Task: estimate the MACE-MPA-0 (machine-learned potential) result for SnO₂ (space group No. 154).
Answer: unit-cell volume (Z = 3) 174.2 Å³ and volume per atom 19.35 Å³

Q: What does rMS-RPBEl give for Ir₂TiHf (space group No. 74)?
A: The conventional cell volume is 256.1 Å³, the number of atoms in the cell is 16 and the volume per atom is 16.01 Å³.

Q: What does DFT (r2SCAN) give for Sn₈PdAgNi₄ (space group No. 12)?
A: The volume of the unit cell is 543.8 Å³, the number of formula units Z is 2 and the volume per atom is 19.42 Å³.

Q: What does r2SCAN+U give for Lu16Cu15NbO48 (space group P-1)?
A: The cell volume V is 874.4 Å³ and the number of formula units Z is 1.

Q: What does DFT (r2SCAN) give for Cu₅V (space group No. 65)?
A: The volume of the unit cell is 146.1 Å³ and the number of atoms in the cell is 12.

Task: estimate the PET-MAD-S 1.6+D3(BJ) (machine-learned potential) result for AsF4 (space group P1).
Answer: unit cell volume 140.2 Å³, number of atoms in the cell 10 and volume per atom 14.02 Å³

Task: estimate the DFT (LDA) result for 2H-SiGe.
Answer: conventional cell volume 82.98 Å³ and number of formula units Z 2

Task: estimate the DFT (LDA) result for Cr₂Ca₃Si₃O₁₂ (space group No. 230).
Answer: cell volume (160 atoms) 1658 Å³ and volume per atom 10.36 Å³

Task: estimate the SevenNet-0 (machine-learned potential) result for Co₂BaAs₂ (space group No. 139).
Answer: cell volume 199.9 Å³ and number of atoms in the cell 10

Task: estimate the DFT (r2SCAN) result for FeGaCm₃S₇ (space group No. 173).
Answer: unit cell volume (24 atoms) 512.9 Å³

Q: What does DFT (PBE) give for PbMnCu₂S₄ (space group No. 121)?
A: The cell volume V (Z = 2) is 347.3 Å³ and the volume per atom is 21.71 Å³.

Q: What does DFT (LDA) give for AlSc₃N₄ (space group No. 215)?
A: The unit cell volume is 103.2 Å³, the number of formula units Z is 1 and the volume per atom is 12.90 Å³.

Task: estimate the DFT (PBE) result for WSc₂B₆ (space group No. 166).
Answer: conventional cell volume (hexagonal axes) 250.8 Å³, number of atoms in the cell 27 and volume per atom 9.290 Å³

Q: What does PET-MAD-S 1.6 (machine-learned potential) give for Cu₂ScY (space group No. 123)?
A: The unit cell volume (4 atoms) is 75.62 Å³ and the volume per atom is 18.90 Å³.

Task: estimate the r2SCAN+rVV10 result for Li5Sn2 (space group R-3m).
Answer: unit cell volume (hexagonal axes, Z = 3) 374.9 Å³

Q: What does MACE-MPA-0 (machine-learned potential) give for CoV₅ (space group No. 10)?
A: The cell volume V is 77.14 Å³ and the number of atoms in the cell is 6.